DFT results

zincblende BP by PET-MAD-S 1.6 (machine-learned potential) => unit cell volume (Z = 4) 93.62 Å³, volume per atom 11.70 Å³
tetragonal GeS<sub>4</sub>Sb<sub>2</sub> (space group I-4m2) by DFT-PBEsol => unit cell volume 314.1 Å³, number of atoms in the cell 14
LiSc2Au3 (space group P4/mmm) by DFT-r2SCAN => unit-cell volume 107.6 Å³, number of atoms in the cell 6, volume per atom 17.93 Å³
hexagonal AgB (space group P6<sub>3</sub>/mmc) by DFT-r2SCAN => unit cell volume (Z = 2) 51.62 Å³, volume per atom 12.91 Å³
Cd2SeBr2 (space group P-3m1) by HSE06+D3 => unit cell volume (Z = 2) 255.8 Å³
Co2PdAl3 (space group P4/mmm) by mBEEF => unit cell volume (6 atoms) 72.53 Å³
orthorhombic CSiSn (space group Imm2) by rMS-RPBEl => unit cell volume (12 atoms) 208.5 Å³
trigonal CdTe<sub>2</sub>Zn (space group P3m1) by SevenNet-0+D3(BJ) (machine-learned potential) => unit-cell volume 125.4 Å³, number of formula units Z 1
hexagonal CaCuP (space group P6<sub>3</sub>/mmc) by DFT-r2SCAN => unit cell volume (Z = 2) 109.9 Å³
rhombohedral BaI<sub>6</sub>K<sub>2</sub>Sn (space group R3) by MACE-MPA-0 (machine-learned potential) => unit cell volume (hexagonal axes, 30 atoms) 1518 Å³, volume per atom 50.61 Å³
monoclinic S<sub>5</sub>SbScSn (space group P2<sub>1</sub>/m) by r2SCAN+rVV10 => unit cell volume 1517 Å³, number of formula units Z 8, volume per atom 23.70 Å³
Ru2VCr2N5 (space group R3m) by DFT-PBEsol (remark: doubtful) => unit-cell volume (hexagonal axes, 30 atoms) 273.9 Å³, volume per atom 9.130 Å³
tetragonal Al<sub>5</sub>NbRuTi (space group P4/mmm) by BEEF-vdW => volume of the unit cell 124.5 Å³, number of formula units Z 1
Cu5Be7 (space group R-3m) by DFT-r2SCAN => unit-cell volume (hexagonal axes) 332.6 Å³, number of formula units Z 3
CdCsF3 (space group Pm-3m, cubic) by DFT (LDA) => volume of the conventional unit cell (Z = 1) 83.82 Å³
rocksalt SSn (space group Fm-3m) by DFT-r2SCAN => cell volume V (Z = 4) 195.8 Å³
tetragonal BLiO<sub>4</sub>Si (space group I-4) by r2SCAN0 => unit cell volume (14 atoms) 129.4 Å³
orthorhombic GaLa<sub>3</sub>P<sub>4</sub> (space group Pmc2<sub>1</sub>) by r2SCAN+rVV10 => unit-cell volume (Z = 4) 781.8 Å³
Sr3Zn4Al4 (space group I-43m) by DFT-r2SCAN => cell volume V 508.2 Å³, number of formula units Z 2
CoGa3 (space group P42/mnm) by r2SCAN0 => cell volume (16 atoms) 247.5 Å³, volume per atom 15.47 Å³
ZnIn4P4S (space group R3m) by PET-OMAD-S (machine-learned potential) => unit cell volume (hexagonal axes, Z = 3) 730.4 Å³, volume per atom 24.35 Å³
NiAg2SnTe4 (space group I-42m) by DFT-PBEsol => volume of the unit cell (16 atoms) 468.9 Å³, volume per atom 29.30 Å³
rhombohedral AlCrO<sub>3</sub> (space group R3c) by DFT-r2SCAN => cell volume V (hexagonal axes, 30 atoms) 273.3 Å³
monoclinic C<sub>4</sub>MoSi<sub>3</sub> (space group Cm) by DFT-r2SCAN => cell volume V 176.7 Å³, number of atoms in the cell 16, volume per atom 11.04 Å³